* rock-salt TaC (Fm-3m): DFT (PBEsol) unit-cell volume 87.52 Å³, number of formula units Z 4
* AuInSn (R-3m): HSE06 hybrid DFT unit-cell volume (hexagonal axes) 440.2 Å³, number of atoms in the cell 18
* Sr2Ca2Cd2P2BiSb (Cm): PET-OMAD-S (machine-learned potential) unit-cell volume 554.6 Å³, number of formula units Z 2, volume per atom 27.73 Å³
* IrGa2Al6 (P-62m): DFT (PBEsol) unit-cell volume (Z = 1) 147.3 Å³, volume per atom 16.37 Å³
* Y2ScInN4 (I4/mmm): DFT (PBE) unit-cell volume (16 atoms) 218.0 Å³
* Zn3Hg3Se5Te (P3m1): r2SCAN meta-GGA unit-cell volume 323.3 Å³, number of atoms in the cell 12, volume per atom 26.94 Å³
* Ba2LuVO6 (Fm-3m): PBE+U unit-cell volume 559.6 Å³, number of formula units Z 4
* AuBr (Fm-3m): DFT-LDA unit-cell volume 172.2 Å³, number of formula units Z 4
* Cs2Ba4NiZn4Si29 (I-4): r2SCAN meta-GGA unit-cell volume (Z = 2) 1708 Å³
* Ag2SnWO6 (R-3): DFT (PBEsol) unit-cell volume (hexagonal axes, Z = 3) 357.6 Å³
* SrHg (Pm-3m): r2SCAN meta-GGA unit-cell volume 62.50 Å³, number of formula units Z 1
* Rb2PbSb2 (Ibam): HSE06 hybrid DFT unit-cell volume (Z = 4) 911.9 Å³
* Co4Pt (Pnma): DFT (PBE) unit-cell volume 238.8 Å³, number of atoms in the cell 20, volume per atom 11.94 Å³
* ScTiBe4 (P-3m1): r2SCAN meta-GGA unit-cell volume 144.1 Å³, number of formula units Z 2
* TaO2 (P21/c): DFT (PBEsol) unit-cell volume (Z = 4) 138.2 Å³
* WMo3S6Te2 (Pm): optB88-vdW unit-cell volume 248.7 Å³, number of formula units Z 1
* MoN (P63/mmc): r2SCAN meta-GGA unit-cell volume 79.89 Å³, number of atoms in the cell 8, volume per atom 9.986 Å³
* TlPbTeI (Cmc21): r2SCAN+rVV10 unit-cell volume (16 atoms) 581.4 Å³
* Zn2Zr3O8 (C2/m): PBE0 unit-cell volume (Z = 2) 333.6 Å³, volume per atom 12.83 Å³
* AgCu7 (P-6m2): SevenNet-0 (machine-learned potential) unit-cell volume 112.1 Å³, number of formula units Z 1, volume per atom 14.01 Å³
* La5AuZn2 (I4/mcm): r2SCAN meta-GGA unit-cell volume (32 atoms) 945.6 Å³
* Al5NP2As2 (R3m): PET-OMAD-S (machine-learned potential) unit-cell volume (hexagonal axes, 30 atoms) 576.5 Å³
* Li2SrTa2Se7 (I4/mmm): PET-MAD-S 1.6 (machine-learned potential) unit-cell volume 549.2 Å³, number of formula units Z 2
* Nb5W (Cmmm): r2SCAN meta-GGA unit-cell volume 211.1 Å³, number of atoms in the cell 12, volume per atom 17.59 Å³
* Pb6HgZnSe8 (P2/m): SevenNet-l3i5 (machine-learned potential) unit-cell volume 474.2 Å³, number of atoms in the cell 16
* Cd4HgTe2Se3 (Cm): SevenNet-l3i5 (machine-learned potential) unit-cell volume (20 atoms) 653.0 Å³, volume per atom 32.65 Å³
* Cs2Ba3(P2O7)2 (P212121): HSE06 hybrid DFT unit-cell volume 1653 Å³, number of atoms in the cell 92
* Sc7InN8 (Cmmm): DFT (PBE) unit-cell volume (32 atoms) 375.2 Å³, volume per atom 11.73 Å³
* Mn17Fe12 (I-43m): r2SCAN meta-GGA unit-cell volume (58 atoms) 761.5 Å³, volume per atom 13.13 Å³
* CaZnSn (F-43m): r2SCAN meta-GGA unit-cell volume 295.7 Å³, number of formula units Z 4
* KVBr6 (R-3): r2SCAN+rVV10 unit-cell volume (hexagonal axes) 687.4 Å³, number of atoms in the cell 24, volume per atom 28.64 Å³
* ScZrRuIn (P4mm): BEEF-vdW unit-cell volume 79.65 Å³, number of formula units Z 1, volume per atom 19.91 Å³